DFT results

With r2SCAN meta-GGA, we obtain for Ti2Fe3Pt4 [C2/m] a total spin moment of 8.57 μB per formula unit.
With HSEsol, we obtain for tetragonal K2SeBr2Cl4 [I4/m] a total spin moment of 0.00 μB per formula unit.
With DFT (PBEsol), we obtain for AlFe2B2 MAB phase (remark: the magnetic order is undecided) a total spin moment of 2.35 μB per formula unit.
With r2SCAN meta-GGA, we obtain for PdAsS [P213] a total spin moment of 0.00 μB per formula unit.
With HSEsol, we obtain for orthorhombic ZnBeAs2 [Pca21] a total spin moment of 0.00 μB per formula unit.
With r²SCAN+U, we obtain for trigonal WFe2Ba3O9 [P-3m1] a total spin moment of 0.00 μB per formula unit.
With r2SCAN meta-GGA, we obtain for orthorhombic Be3Hf2 [Cmcm] (remark: the magnetic order is undecided) a total spin moment of 0.43 μB per formula unit.
With r²SCAN+rVV10, we obtain for HgCrO4 [P21/c] a total spin moment of 0.00 μB per formula unit.
With BEEF-vdW, we obtain for monoclinic PtNi [P2/m] a total spin moment of 1.03 μB per formula unit.
Calculations on hexagonal Pt2As [P63/mmc] with r2SCAN meta-GGA yield a total spin moment of 0.00 μB per formula unit.
With r2SCAN meta-GGA, we obtain for LiAg3F2 [P-3m1] a total spin moment of 0.00 μB per formula unit.
Calculations on rhombohedral SbInNi2O6 [R3] with DFT (PBEsol) (remark: not the ground state) yield a total spin moment of 4.00 μB per formula unit.
With r²SCAN+U+rVV10, we obtain for monoclinic MnK2RbCl6 [P21/c] a total spin moment of 4.0 μB per formula unit.
With LAK, we obtain for orthorhombic KCsP3 [Fmmm] a total spin moment of 0.00 μB per formula unit.
With r²SCAN+rVV10, we obtain for LaPtAu [Pnma] a total spin moment of 0.00 μB per formula unit.
Calculations on NaFe2BiO6 [R3] with DFT (PBEsol) (remark: another spin order may be lower) yield a total spin moment of 6.36 μB per formula unit.
With r2SCAN meta-GGA, we obtain for rhombohedral NiMnCuGeO6 [R3] (remark: not the ground state; doubtful) a total spin moment of 6.0 μB per formula unit.
With DFT (PBEsol), we obtain for orthorhombic CrTi3C4 [Cmmm] a total spin moment of 0.72 μB per formula unit.
Calculations on trigonal Au3FeC6N6 [P-31m] with r2SCAN meta-GGA (remark: another spin order may be lower) yield a total spin moment of 0.59 μB per formula unit.
With r2SCAN meta-GGA, we obtain for trigonal Sn3CuS6 [P-3m1] a total spin moment of 0.00 μB per formula unit.
With HSE06 hybrid DFT, we obtain for tetragonal InPd5Co4 [P4/mmm] (remark: doubtful: the cell isn't fully relaxed; another spin order may be lower) a total spin moment of 9.48 μB per formula unit.
Calculations on half-Heusler BiPdHo with MGGAC (remark: other calculations of this phase find no net moment) yield a total spin moment of 3.66 μB per formula unit.
Calculations on tetragonal AgDyTe2 [P-421m] with TASK (remark: other calculations of this phase find no net moment) yield a total spin moment of 5.00 μB per formula unit.
With r²SCAN+rVV10, we obtain for K2Os2O3F9 [R3] (remark: the magnetic order is undecided) a total spin moment of 3.00 μB per formula unit.